Rb2GdIrO6 in Fm-3m was studied in r2SCAN, where its ratio of absorption cross-section to particle volume for a small sphere suspended in water at wavelengths of 400 to 700 nm equals 33 μm²/μm³ and its ratio of absorption cross-section to particle volume for a small sphere suspended in water at wavelengths of 700 to 1350 nm equals 6.8 μm²/μm³.
Ho4Ir7Ge6 in Im-3m, #229 was studied in r2SCAN, where its ratio of absorption cross-section to particle volume for a small sphere suspended in water at wavelengths of 400 to 700 nm equals 7.9 μm²/μm³ and its ratio of absorption cross-section to particle volume for a small sphere suspended in water at wavelengths of 700 to 1350 nm equals 2.9 μm²/μm³.
Within r2SCAN, La2Pd4ZnGe3 in P-4m2 is found to have a ratio of absorption cross-section to particle volume for a small sphere suspended in water at wavelengths of 400 to 700 nm of 24 μm²/μm³ and a ratio of absorption cross-section to particle volume for a small sphere suspended in water at wavelengths of 700 to 1350 nm of 7.0 μm²/μm³.
CoNiSi4 in R-3m, #166 was studied in r2SCAN, where its ratio of absorption cross-section to particle volume for a small sphere suspended in water at wavelengths of 400 to 700 nm equals 10 μm²/μm³ and its ratio of absorption cross-section to particle volume for a small sphere suspended in water at wavelengths of 700 to 1350 nm equals 13 μm²/μm³.
Within r2SCAN, Ba3Ga2Sn2 in Immm, #71 is found to have a ratio of absorption cross-section to particle volume for a small sphere suspended in water at wavelengths of 400 to 700 nm of 14 μm²/μm³ and a ratio of absorption cross-section to particle volume for a small sphere suspended in water at wavelengths of 700 to 1350 nm of 4.4 μm²/μm³.
Sc4RuCu2 in R-3m, #166 was studied in r2SCAN, where its ratio of absorption cross-section to particle volume for a small sphere suspended in water at wavelengths of 400 to 700 nm equals 17 μm²/μm³ and its ratio of absorption cross-section to particle volume for a small sphere suspended in water at wavelengths of 700 to 1350 nm equals 7.8 μm²/μm³.
Mo5GeB2 in I4/mcm, #140 was studied in r2SCAN, where its ratio of absorption cross-section to particle volume for a small sphere suspended in water at wavelengths of 400 to 700 nm equals 16 μm²/μm³ and its ratio of absorption cross-section to particle volume for a small sphere suspended in water at wavelengths of 700 to 1350 nm equals 3.7 μm²/μm³.
TaNi4Al5 in P4/mmm, #123 was studied in r2SCAN, where its ratio of absorption cross-section to particle volume for a small sphere suspended in water at wavelengths of 400 to 700 nm equals 18 μm²/μm³ and its ratio of absorption cross-section to particle volume for a small sphere suspended in water at wavelengths of 700 to 1350 nm equals 6.3 μm²/μm³.
BaPt5Sn2 in Immm, #71 was studied in r2SCAN, where its ratio of absorption cross-section to particle volume for a small sphere suspended in water at wavelengths of 400 to 700 nm equals 21 μm²/μm³ and its ratio of absorption cross-section to particle volume for a small sphere suspended in water at wavelengths of 700 to 1350 nm equals 5.1 μm²/μm³.
Within r2SCAN, SrAgAlSn2 in I-4m2, #119 is found to have a ratio of absorption cross-section to particle volume for a small sphere suspended in water at wavelengths of 400 to 700 nm of 12 μm²/μm³ and a ratio of absorption cross-section to particle volume for a small sphere suspended in water at wavelengths of 700 to 1350 nm of 5.8 μm²/μm³.
BaPtGaAl2 in I4mm, #107 was studied in r2SCAN, where its ratio of absorption cross-section to particle volume for a small sphere suspended in water at wavelengths of 400 to 700 nm equals 20 μm²/μm³ and its ratio of absorption cross-section to particle volume for a small sphere suspended in water at wavelengths of 700 to 1350 nm equals 4.4 μm²/μm³.
Within r2SCAN, YV2Ir2 in I4/mmm is found to have a ratio of absorption cross-section to particle volume for a small sphere suspended in water at wavelengths of 400 to 700 nm of 13 μm²/μm³ and a ratio of absorption cross-section to particle volume for a small sphere suspended in water at wavelengths of 700 to 1350 nm of 5.4 μm²/μm³.
AgAuZn2 in P4/mmm, #123 was studied in r2SCAN, where its ratio of absorption cross-section to particle volume for a small sphere suspended in water at wavelengths of 400 to 700 nm equals 18 μm²/μm³ and its ratio of absorption cross-section to particle volume for a small sphere suspended in water at wavelengths of 700 to 1350 nm equals 1.7 μm²/μm³.
Sr3Cu4Ga4 in I-43m, #217 was studied in r2SCAN, where its ratio of absorption cross-section to particle volume for a small sphere suspended in water at wavelengths of 400 to 700 nm equals 23 μm²/μm³ and its ratio of absorption cross-section to particle volume for a small sphere suspended in water at wavelengths of 700 to 1350 nm equals 5.5 μm²/μm³.
ScNiIn2 in I4/mmm, #139 was studied in r2SCAN, where its ratio of absorption cross-section to particle volume for a small sphere suspended in water at wavelengths of 400 to 700 nm equals 15 μm²/μm³ and its ratio of absorption cross-section to particle volume for a small sphere suspended in water at wavelengths of 700 to 1350 nm equals 4.6 μm²/μm³.
Within r2SCAN, Zr4MoZn3 in P4/mmm, #123 is found to have a ratio of absorption cross-section to particle volume for a small sphere suspended in water at wavelengths of 400 to 700 nm of 12 μm²/μm³ and a ratio of absorption cross-section to particle volume for a small sphere suspended in water at wavelengths of 700 to 1350 nm of 5.3 μm²/μm³.
Ba5MgIn4 in P4/mmm, #123 was studied in r2SCAN, where its ratio of absorption cross-section to particle volume for a small sphere suspended in water at wavelengths of 400 to 700 nm equals 35 μm²/μm³ and its ratio of absorption cross-section to particle volume for a small sphere suspended in water at wavelengths of 700 to 1350 nm equals 6.9 μm²/μm³.
Cu2SnP in Pmmn was studied in r2SCAN, where its ratio of absorption cross-section to particle volume for a small sphere suspended in water at wavelengths of 400 to 700 nm equals 14 μm²/μm³ and its ratio of absorption cross-section to particle volume for a small sphere suspended in water at wavelengths of 700 to 1350 nm equals 2.7 μm²/μm³.
Within r2SCAN, AgRuO3 in Pmmm, #47 is found to have a ratio of absorption cross-section to particle volume for a small sphere suspended in water at wavelengths of 400 to 700 nm of 16 μm²/μm³ and a ratio of absorption cross-section to particle volume for a small sphere suspended in water at wavelengths of 700 to 1350 nm of 11 μm²/μm³.
Within r2SCAN, Ta4Nb3Pd in P4/mmm is found to have a ratio of absorption cross-section to particle volume for a small sphere suspended in water at wavelengths of 400 to 700 nm of 16 μm²/μm³ and a ratio of absorption cross-section to particle volume for a small sphere suspended in water at wavelengths of 700 to 1350 nm of 3.5 μm²/μm³.
La2Ir4InSb3 in P-4m2, #115 was studied in r2SCAN, where its ratio of absorption cross-section to particle volume for a small sphere suspended in water at wavelengths of 400 to 700 nm equals 15 μm²/μm³ and its ratio of absorption cross-section to particle volume for a small sphere suspended in water at wavelengths of 700 to 1350 nm equals 7.1 μm²/μm³.
Within r²SCAN+rVV10, m-tantalum trisulfide is found to have a ratio of absorption cross-section to particle volume for a small sphere suspended in water at wavelengths of 400 to 700 nm of 5.3 μm²/μm³ and a ratio of absorption cross-section to particle volume for a small sphere suspended in water at wavelengths of 700 to 1350 nm of 3.9 μm²/μm³.
Within r2SCAN, RhZn7 in Fm-3m, #225 is found to have a ratio of absorption cross-section to particle volume for a small sphere suspended in water at wavelengths of 400 to 700 nm of 13 μm²/μm³ and a ratio of absorption cross-section to particle volume for a small sphere suspended in water at wavelengths of 700 to 1350 nm of 5.0 μm²/μm³.
Within r2SCAN, CaCu2Sn in P6_3/mmc, #194 is found to have a ratio of absorption cross-section to particle volume for a small sphere suspended in water at wavelengths of 400 to 700 nm of 24 μm²/μm³ and a ratio of absorption cross-section to particle volume for a small sphere suspended in water at wavelengths of 700 to 1350 nm of 6.0 μm²/μm³.